Simulation summary

With r²SCAN+SOC, we obtain for conduction electrons in TaLaBa2O6 [#14] a S at carrier concentration 1e+18 cm⁻³ and T = 900 K of -745 μV K⁻¹, a S at carrier concentration 1e+19 cm⁻³ and T = 900 K of -547 μV K⁻¹, a S at carrier concentration 1e+20 cm⁻³ and T = 900 K of -351 μV K⁻¹ and a S at carrier concentration 1e+21 cm⁻³ and T = 900 K of -169 μV K⁻¹.
With r2SCAN meta-GGA, we obtain for Ga4Mg7La3 [#12] (remark: metallic, and in good metals electrons carry most of the heat) a Pugh ratio (K/G) of 1.51, a longitudinal acoustic velocity of 4.72 km s⁻¹, a shear sound velocity of 2.80 km s⁻¹, a mean sound velocity vm of 3.10 km s⁻¹, a Debye characteristic temperature of 321 K and a minimum lattice thermal conductivity of 0.69 W/(m K).
With r2SCAN meta-GGA, we obtain for AuV2N [#166] a stiffness matrix element C11 of 351 GPa, a stiffness matrix element C12 of 121 GPa, a stiffness matrix element C13 of 125 GPa, a stiffness matrix element C33 of 319 GPa, a stiffness matrix element C44 of 95.5 GPa and a stiffness matrix element C14 of 28.3 GPa.
With r2SCAN meta-GGA, we obtain for Al4IrSrSi2 [#123] a bare intraband plasma frequency ħω_p of 3.45 eV, a minimum unscreened ħω_p over polarizations of 2.94 eV, a lowest-energy plasmon of 15.93 eV, a solar absorptance αs (opaque) of 49 %, a light transmittance τv of a 10 nm layer of 23 % and an energy width ΔE of the hyperbolic window of 0.00 eV.
With PET-MAD-S 1.6 (machine-learned potential), we obtain for Al5P2AsN2 [I-4m2] (at 1.5 GPa) a mean atomic volume of 15.9 Å³ per atom.
With r²SCAN+U, we obtain for NaFeO2 [P41212] an iron 3d occupation number per atom of 5.7, a Fe 3d-band center vs. VBM (occupied states) of -4.61 eV, an oxygen 2p occupation number per atom of 5.2 and an O 2p-band center vs. VBM (occupied states) of -2.08 eV.
Calculations on Au2Rh7 [#162] with SevenNet-l3i5 (machine-learned potential) yield a G_VRH of 60.10 GPa, a Young's modulus (Voigt–Reuss–Hill average) of 165.1 GPa, a C11 of 329.9 GPa, a C12 of 188.0 GPa, a C13 of 152.7 GPa and a C33 of 309.9 GPa.
With DFT-LDA, we obtain for VTiPtSe6 [P3m1] (on the lattice of VSnPtSe6) a net magnetization of 0.13 μB/atom.
With Eliashberg theory (on r²SCAN's linear response, with PBEsol's spin-orbit correction), we obtain for PbSc2P [#166] a Sommerfeld coefficient γ (r2SCAN, SOC-corrected where applicable) of 4.56 mJ/(mol K²), a superconducting transition temperature from anisotropic Eliashberg theory in r2SCAN, including any correction for spin-orbit coupling of 0.2 K, a λe-ph of 0.32, an isotropic Eliashberg Tc of 0.0 K, a r2SCAN λ⟨ω²⟩ with spin-orbit correction where applied of 86 meV² and a logarithmic moment ω_log of the Eliashberg spectral function at the r2SCAN level, after any spin-orbit correction of 8.9 meV.
With r2SCAN meta-GGA, we obtain for ZrCrCuS4 [#8] a cv at 298 K of 0.470 J/(g K).
Measurements on NbS2 (phase not stated) find a formation enthalpy of -356 kJ/mol (298.15 K). Calculations on NbS2 [R-3m] with rVV10 yield a formation energy per atom of -1.14 eV/atom.
Calculations on Au4Cu5Rh [#123] with r2SCAN meta-GGA yield a formation energy per atom of -0.02 eV/atom.